compound, space group, theory, result
Mg9LaBa2, R-3m, DFT (r2SCAN), mean Bader atomic volume of barium 33.0 Å³; mean Bader atomic volume of lanthanum 32.9 Å³; mean Bader atomic volume of magnesium 29.1 Å³
Al4Ga2Hf3, C2/m, DFT (r2SCAN), mean Bader atomic volume of hafnium 16.5 Å³; mean Bader atomic volume of gallium 22.4 Å³; mean Bader atomic volume of aluminum 16.0 Å³
AlAgScY, F-43m, DFT (r2SCAN), mean Bader atomic volume of yttrium 16.6 Å³; mean Bader atomic volume of scandium 13.2 Å³; mean Bader atomic volume of silver 28.2 Å³; mean Bader atomic volume of aluminum 30.1 Å³
NiFe, C2/m, DFT (r2SCAN), mean Bader atomic volume of iron 10.8 Å³; mean Bader atomic volume of nickel 11.6 Å³
C11H11BrN2O2, P21, r2SCAN+rVV10, mean Bader atomic volume of carbon 9.5 Å³; mean Bader atomic volume of hydrogen 6.0 Å³; mean Bader atomic volume of oxygen 15.8 Å³; mean Bader atomic volume of nitrogen 10.0 Å³; mean Bader atomic volume of bromine 36.2 Å³
Zr2NiPdAu2In2, P-4m2, DFT (r2SCAN), mean Bader atomic volume of zirconium 13.9 Å³; mean Bader atomic volume of nickel 16.5 Å³; mean Bader atomic volume of palladium 20.0 Å³; mean Bader atomic volume of gold 22.5 Å³; mean Bader atomic volume of indium 17.5 Å³
Ta3VMo, C2/m, DFT (r2SCAN), mean Bader atomic volume of tantalum 17.5 Å³; mean Bader atomic volume of vanadium 12.6 Å³; mean Bader atomic volume of molybdenum 18.6 Å³
Zr3PdPt2InAl2, Amm2, DFT (r2SCAN), mean Bader atomic volume of zirconium 14.1 Å³; mean Bader atomic volume of palladium 26.5 Å³; mean Bader atomic volume of platinum 28.6 Å³; mean Bader atomic volume of indium 19.9 Å³; mean Bader atomic volume of aluminum 9.4 Å³
CuAgPO4, I-4, r2SCAN+U, mean Bader atomic volume of silver 18.6 Å³; mean Bader atomic volume of copper 10.7 Å³; mean Bader atomic volume of phosphorus 2.8 Å³; mean Bader atomic volume of oxygen 14.3 Å³
Ru2Mg3La2, C2/m, DFT (r2SCAN), mean Bader atomic volume of lanthanum 24.5 Å³; mean Bader atomic volume of magnesium 13.0 Å³; mean Bader atomic volume of ruthenium 38.5 Å³
SnRh2Y3, P4/mmm, DFT (r2SCAN), mean Bader atomic volume of yttrium 15.6 Å³; mean Bader atomic volume of rhodium 26.4 Å³; mean Bader atomic volume of tin 33.5 Å³
SnIn5, R32, DFT (r2SCAN), mean Bader atomic volume of indium 26.1 Å³; mean Bader atomic volume of tin 29.0 Å³
Rh5AuSe8, F-43m, DFT (r2SCAN), mean Bader atomic volume of gold 25.4 Å³; mean Bader atomic volume of rhodium 16.7 Å³; mean Bader atomic volume of selenium 21.8 Å³
AuAg2Sr5, I4/mcm, DFT (r2SCAN), mean Bader atomic volume of strontium 25.6 Å³; mean Bader atomic volume of silver 42.7 Å³; mean Bader atomic volume of gold 58.9 Å³
ZnPd5Ca6, Immm, DFT (r2SCAN), mean Bader atomic volume of calcium 13.8 Å³; mean Bader atomic volume of palladium 30.8 Å³; mean Bader atomic volume of zinc 27.0 Å³
CaKF3, Pm-3m, DFT (r2SCAN), mean Bader atomic volume of potassium 21.8 Å³; mean Bader atomic volume of calcium 11.1 Å³; mean Bader atomic volume of fluorine 17.8 Å³
CH4N6, P21/c, r2SCAN+rVV10, mean Bader atomic volume of carbon 5.1 Å³; mean Bader atomic volume of hydrogen 2.9 Å³; mean Bader atomic volume of nitrogen 13.6 Å³
AcSeCl, Pnma, r2SCAN+rVV10, mean Bader atomic volume of actinium 23.7 Å³; mean Bader atomic volume of selenium 33.9 Å³; mean Bader atomic volume of chlorine 24.4 Å³
Ba2Np2O7, Imma, r2SCAN+U, mean Bader atomic volume of barium 24.5 Å³; mean Bader atomic volume of neptunium 15.5 Å³; mean Bader atomic volume of oxygen 15.5 Å³
Sc6BiSe3S2, C2/m, DFT (r2SCAN), mean Bader atomic volume of bismuth 35.5 Å³; mean Bader atomic volume of scandium 11.6 Å³; mean Bader atomic volume of selenium 30.1 Å³; mean Bader atomic volume of sulfur 26.1 Å³
Ta4GaAl, P4/mcc, DFT (r2SCAN), mean Bader atomic volume of tantalum 17.8 Å³; mean Bader atomic volume of gallium 16.3 Å³; mean Bader atomic volume of aluminum 13.2 Å³
Sn2Ga3CoY3, P-62m, DFT (r2SCAN), mean Bader atomic volume of yttrium 16.6 Å³; mean Bader atomic volume of cobalt 17.3 Å³; mean Bader atomic volume of gallium 20.3 Å³; mean Bader atomic volume of tin 32.8 Å³
NiCs2Sb2, Cmcm, r2SCAN+rVV10, mean Bader atomic volume of cesium 39.2 Å³; mean Bader atomic volume of nickel 17.2 Å³; mean Bader atomic volume of antimony 43.4 Å³
FeAgGa, P4/nmm, DFT (r2SCAN), mean Bader atomic volume of iron 11.8 Å³; mean Bader atomic volume of silver 17.6 Å³; mean Bader atomic volume of gallium 14.1 Å³
Cr2V4Ge3C3, C2/c, DFT (r2SCAN), mean Bader atomic volume of vanadium 8.9 Å³; mean Bader atomic volume of chromium 9.3 Å³; mean Bader atomic volume of germanium 18.0 Å³; mean Bader atomic volume of carbon 10.6 Å³
CrLiBO3, P-1, r2SCAN+U, mean Bader atomic volume of lithium 3.0 Å³; mean Bader atomic volume of chromium 11.1 Å³; mean Bader atomic volume of boron 1.4 Å³; mean Bader atomic volume of oxygen 14.4 Å³
PdSr3As4, Immm, r2SCAN+rVV10, mean Bader atomic volume of strontium 20.3 Å³; mean Bader atomic volume of palladium 24.9 Å³; mean Bader atomic volume of arsenic 32.3 Å³
Sn2PoS6, P-31m, r2SCAN+rVV10, mean Bader atomic volume of tin 14.7 Å³; mean Bader atomic volume of polonium 20.8 Å³; mean Bader atomic volume of sulfur 28.3 Å³
PtCuSr2O6, I4/m, r2SCAN+U, mean Bader atomic volume of strontium 15.7 Å³; mean Bader atomic volume of copper 8.6 Å³; mean Bader atomic volume of platinum 11.1 Å³; mean Bader atomic volume of oxygen 12.1 Å³
Cu2Pt8Hf, C2/m, DFT (r2SCAN), mean Bader atomic volume of hafnium 11.0 Å³; mean Bader atomic volume of platinum 16.7 Å³; mean Bader atomic volume of copper 10.5 Å³
CoGdB4, Pbam, DFT (r2SCAN), mean Bader atomic volume of gadolinium 13.8 Å³; mean Bader atomic volume of cobalt 10.1 Å³; mean Bader atomic volume of boron 8.5 Å³
Ag3N3O6SC, P-1, DFT (r2SCAN), mean Bader atomic volume of silver 18.8 Å³; mean Bader atomic volume of carbon 10.4 Å³; mean Bader atomic volume of nitrogen 9.1 Å³; mean Bader atomic volume of sulfur 20.0 Å³; mean Bader atomic volume of oxygen 13.3 Å³